Compound  Symmetry  Case  Functional  Remark  Result  expt.
monoclinic sodium chromium molybdenum oxide (Na2CrMoO4)  P2/m, No. 10  -  r2SCAN+U shifted to the HSE06 gap  -  refractive index at long wavelengths 2.08; electronic permittivity 4.31; refractive index at 589 nm 2.15; birefringence at long wavelengths 0.201; birefringence at 589 nm 0.245; Abbe number 17  -
rhombohedral palladium chromium sulfide (PdCr3S6)  R-3, No. 148  -  r²SCAN  -  states at the Fermi level per eV per atom of its element (Pd 4d) 0.90; states at the Fermi level per eV per atom of its element (Cr 3d) 0.27; states at the Fermi level per eV per atom of its element (S 3p) 0.30  -
tetragonal Y-Cu-Al-Ga compound YCu2AlGa  I4mm, No. 107  10 GPa  PBEsol  -  density of states within about 0.2 eV of the Fermi level 0.499 states/eV per atom  -
hexagonal iron ruthenium phosphide (FeRu6P4)  P-6m2, No. 187  -  r²SCAN  -  magnetic moment 0.00 μB/atom  -
Zr2CoCuSn2  I-42d  -  r²SCAN  -  calculated band gap 0.49 eV  -
monoclinic Au5GeBi2  Cm, No. 8  -  r²SCAN  -  colour CIELAB (L*) 85; colour CIELAB (a*) -1; colour CIELAB (b*) 2; colour CIELAB (C*) 3  -
monoclinic sodium thorium neptunium nitride (Na3Th2NpN6)  C2/m, No. 12  -  r2SCAN shifted to the HSE06 gap  -  refractive index at long wavelengths 2.49; electronic permittivity 6.19; refractive index at 589 nm 2.69; birefringence at long wavelengths 0.437; birefringence at 589 nm 0.518; onset of direct absorption at 1 per μm 2.59 eV  -
orthorhombic W-Mo compound WMo  Cmmm, No. 65  -  r2SCAN+DMFT at 600 K with a fixed double counting  -  magnetic ions' share of the states at the poorer edge of the gap by DMFT, taken as 0 if there is no gap or a wide band sets it 0.00 %  -
rhombohedral indium sesquioxide (In2O3)  R3m, No. 160  -  r2SCAN shifted to the HSE06 gap  -  refractive index at long wavelengths 2.04; electronic permittivity 4.15; refractive index at 589 nm 2.14; birefringence at long wavelengths 0.042; birefringence at 589 nm 0.002; onset of direct absorption at 1 per μm 2.53 eV  In2O3 (Ia-3): electronic permittivity = 4.08 (single crystal); In2O3 (cubic, Tl2O3 type, Ia-3): refractive index = 2.08 (at 589.3 nm)
MnPt3O8  R-3m  -  r2SCAN+rVV10  -  shear modulus 51.7 GPa; Young's modulus 130 GPa; Poisson ratio 0.26; density 9.27 g/cm³; hydrostatic bulk modulus 54.5 GPa; universal anisotropy index 8.4  -
orthorhombic Sc-Ni-Pd-Ga compound Sc2NiPdGa4  Amm2, No. 38  -  r²SCAN  -  elastic constant (C44) 43.9 GPa; elastic constant (C55) 76.4 GPa; elastic constant (C66) 97.0 GPa  -
tetragonal Sc-Pt-Pd-Zn compound ScPtPdZn  I-4m2, No. 119  -  r²SCAN  -  formation energy -0.95 eV/atom  -
Ag2BiSnSe4  R3m  -  r²SCAN  -  states at the Fermi level per eV per atom of its element (Ag 4d) 0.23; states at the Fermi level per eV per atom of its element (Bi 6s) 0.040; states at the Fermi level per eV per atom of its element (Bi 6p) 0.14; states at the Fermi level per eV per atom of its element (Sn 5s) 0.36; states at the Fermi level per eV per atom of its element (Sn 5p) 0.13; states at the Fermi level per eV per atom of its element (Se 4p) 0.56  -
orthorhombic magnesium aluminum fluoride (MgAlF5)  Immm, No. 71  -  r²SCAN  -  energy above hull 46 meV/atom; cohesive energy 5.19 eV/atom; density 3.07 g/cm³  -
orthorhombic Ba-Zn-Al compound Ba3Zn2Al2  Pbcm, No. 57  -  r²SCAN  -  magnetisation 0.015 T; spin polarisation at Fermi level -19 %  -
tetragonal magnesium cadmium sulfide (MgCdS2)  I-42d, No. 122  -  r²SCAN  -  field gradient Vzz (Mg) -0.146 ×10²¹ V/m²; field gradient's asymmetry (Mg) 0.00; quadrupole coupling size (Mg) 0.703 MHz; highest NQR line (Mg) 0.211 MHz; field gradient Vzz (Cd) 0.79 ×10²¹ V/m²; field gradient's asymmetry (Cd) 0.00  -
tetragonal sodium nickel germanide (NaNi5Ge3)  P4/mmm, No. 123  -  r²SCAN  -  bulk modulus 116 GPa  -
Li5VCl8  Cmmm  -  r2SCAN+U  -  electrons per atom (filled shells, V 3d) 3.4; band centre from the valence band top (filled shells, V 3d) -1.64 eV; electrons per atom (filled shells, Cl 3p) 5.6; band centre from the valence band top (filled shells, Cl 3p) -2.16 eV  -
Ba0.476Pb0.524TiO3  P4mm, No. 99  random solid solution  r²SCAN  -  mixing energy 3.9 meV/atom; interaction parameter 0.078 eV per shared site; density 6.90 g/cm³; volume above Vegard's law -1.1 %  -
monoclinic Cu-Au-Zn compound Cu3Au4Zn2  C2/m, No. 12  -  r²SCAN  -  interband ε2 (3 eV) 7.7; interband ε2 (5 eV) 4.8  -
Zr6AsCl15  Im-3m  -  r²SCAN  -  energy above hull 0.0 meV/atom; cohesive energy 4.58 eV/atom; density 3.54 g/cm³  -
tetragonal GaZrSbO6  P4_2nm, No. 102  -  r²SCAN  -  bulk modulus 210 GPa  -
trigonal aluminum tungsten oxide (Al2WO6)  P-31m, No. 162  2.5 GPa  r²SCAN  -  change in volume -0.905 %  -
ThCF  C2/m  -  r²SCAN  metallic, and in good metals electrons carry most of the heat  bulk over shear modulus 2.07; longitudinal sound speed 4.50 km/s; transverse sound speed 2.44 km/s; mean sound speed 2.72 km/s; Debye temperature 324 K; minimum lattice thermal conductivity 0.83 W/(m K)  -